1. BaPdPt$_2$ (space group R$\bar{3}$m, no. 166): r2SCAN meta-GGA energy above hull 0.0 meV/atom, cohesive energy 5.06 eV/atom, states at Fermi level 0.64 per eV per atom, unenhanced Sommerfeld coefficient 6.04 mJ/(mol K²), density 12.99 g/cm³, formation energy with spin-orbit coupling -0.659 eV/atom
2. Sc3Ta2WC6 (space group C2/m): r2SCAN meta-GGA energy above hull 0.0 meV/atom, cohesive energy 7.52 eV/atom, states at Fermi level 0.19 per eV per atom, unenhanced Sommerfeld coefficient 5.3 mJ/(mol K²), density 9.08 g/cm³, formation energy with spin-orbit coupling -0.711 eV/atom
3. Ru-1212 (Sr$_2$EuCu$_2$RuO$_8$) (space group P4/mmm, no. 123): r2SCAN meta-GGA energy above hull 5 meV/atom, cohesive energy 5.06 eV/atom, states at Fermi level 0.04 per eV per atom, unenhanced Sommerfeld coefficient 1.4 mJ/(mol K²), density 6.64 g/cm³
4. ordered Hf$_{0.5}$Zr$_{1.5}$Cu (space group P4/mmm, no. 123): r2SCAN meta-GGA energy above hull 59 meV/atom, cohesive energy 5.28 eV/atom, states at Fermi level 0.83 per eV per atom, unenhanced Sommerfeld coefficient 5.91 mJ/(mol K²), density 8.39 g/cm³, formation energy with spin-orbit coupling -0.079 eV/atom